When Hg3O12PbTi4 (Im-3, cubic) is calculated with r2SCAN+rVV10 (remark: with spin-orbit coupling), the energy above competing phases is 42 meV/atom.
We ran DFT (r2SCAN) on AgNb3O10Pb2 (P3m1, trigonal) and found that its energy above competing phases is 13 meV/atom.